{"formula": "Sc4NbRh5", "sg": "P4/mmm", "xc": "r²SCAN", "worst-axis resistivity scaling figure of merit ρ0 × λ [×10⁻¹⁶ Ω m²]": 15.2}